First-principles data

At the DFT (r2SCAN) level, the (110) facet of Co9LaSi4 (I4/mcm) shows a vacuum work function of 3.58 eV. According to r²SCAN+rVV10, Cd7ZnTe8 (F-43m) has an effective mass of electrons of 0.10 mₑ. According to r²SCAN+rVV10, C3H7ClN6 (C2/m) has a Cl 3p orbital occupancy per atom of 5.7 and a chlorine 3p band centre (filled states only, valence band top at zero) of -0.67 eV. At the r²SCAN+rVV10 level, InSbF4 (P21/c) shows an E_hull of 171 meV per atom, an energy of cohesion of 3.78 eV atom⁻¹, a volumetric mass density of 4.95 g/cm³ and a SOC-corrected formation energy of -2.270 eV atom⁻¹. At the PBEsol+U level, orthorhombic CuGeO3 (Pmma) shows a largest ωLO among the polar modes of 833 cm-1. At the r²SCAN with HSE06 band edges level, Ge vacancy in pyrochlore Y2Ge2O7 (Fd-3m) (in the growth that favours it most) shows an energy of defect formation with the Fermi level at the gap centre of 6.45 eV. At the r²SCAN+rVV10 level, In3PbNa3Br8 (R-3m) shows an E_hull of 53 meV per atom, an energy of cohesion of 2.93 eV atom⁻¹, a volumetric mass density of 4.32 g/cm³ and a SOC-corrected formation energy of -1.153 eV atom⁻¹. At the DFT (r2SCAN) level, RhRbF4 (C2/c) shows a b-axis electron effective mass of 2.5 mₑ and an electron m* (∥ c) of 2.6 mₑ. At the DFT (r2SCAN) level, ErSi2 (I41/amd) shows a real part of the dielectric constant at a wavelength of 633 nm of -8.9 and an ε2 at 633 nm of 24. At the r²SCAN+rVV10 level, AgLi2SbSe4 (I-4) shows an average atomic basin volume of lithium from Bader analysis of 3.8 Å3, an average atomic basin volume of silver from Bader analysis of 23.8 Å3, an average atomic basin volume of antimony from Bader analysis of 22.7 Å3 and an average atomic basin volume of selenium from Bader analysis of 37.8 Å3. At the r²SCAN+rVV10 level, Pu2LiRbBr8 (P2/m) shows an absolute value of the spin moment μS at the Pu site (SOC included) of 4.62 μB and a total spin moment (SOC included) of 9.70 μB per formula unit. At the DFT (r2SCAN) level, beta-Al2SrO4 (P63) shows a refractive index for light polarized perpendicular to the c axis of 1.664 and a refractive index for light polarized along the c axis of 1.653. In the lab, Al2SrO4 (P21) shows a refractive index of 1.663 (at 589 nm, greatest principal value). According to HSEsol, kesterite-type ZnAg2GeS4 (remark: without LO-TO splitting) has an ω_max(Γ) of 392 cm-1. At the r²SCAN+U level, K2NiF4-type NiPr2O4 shows a net magnetic moment excluding 4f moments of 0.00 μB per formula unit. According to BEEF-vdW, GaPdYLa (Amm2) has a heat of formation of -0.68 eV atom⁻¹. At the DFT (PBEsol) level, stannite Cu2CdSiTe4 (I-42m) (+3% biaxial strain in the (110) plane, other dimensions held) shows a min. optical phonon freq. at Γ (imag. as negative) of 46.46 cm-1. According to optB88-vdW, double perovskite IrLaBa2O6 (R-3) has a DOS within ~0.4 eV of EF of 0.428 states/eV per atom, a near-EF spin polarization of -38.50 % and a maximum site-projected spin moment of 1.044 μB. According to HSE06+SOC, p-type conduction in Be2SrK2F8 (R-3m) (remark: The holes are so heavy that they may hop rather than move in bands, which the calculation assumes) has a Seebeck coefficient S at T = 600 K and doping concentration 1e+18 cm⁻³ of 874 μV K⁻¹, a Seebeck coefficient S at T = 600 K and doping concentration 1e+19 cm⁻³ of 676 μV K⁻¹, a Seebeck coefficient S at T = 600 K and doping concentration 1e+20 cm⁻³ of 478 μV K⁻¹ and a Seebeck coefficient S at T = 600 K and doping concentration 1e+21 cm⁻³ of 281 μV K⁻¹. At the DFT (r2SCAN) level, Sr2IrCuC (P4/mmm) shows an Ir–C nearest-neighbor distance of 1.92 angstrom, a Sr–C nearest-neighbor distance of 2.73 angstrom and a Sr–Cu nearest-neighbor distance of 3.34 angstrom. According to r²SCAN+rVV10, GdK3Cl6 (R-3) has a net spin moment of 0.70 μB/atom. According to DFT (PBEsol), CsAgBr2 (P4/nmm) has a static dielectric constant ε0 of 8.9. According to optPBE-vdW, neutral Sb_{In} (site 4 of 5) in SnIn5Sb3Te (P1) (vs. pure elements, 30 atoms/cell) (remark: doubtful: it includes the strain energy of another functional's geometry) has an energy of formation of 1.04 eV. According to r²SCAN+rVV10, ThTlTe2Br (P21/m) has an average volume per atom of 38.8 A^3/atom. According to DFT (PBEsol), ordered BiTa0.5Nb0.5O4 (P2) has a direction-averaged optical dielectric constant of 6.658 and a long-wavelength refractive index n∞ averaged over polarisation directions of 2.580.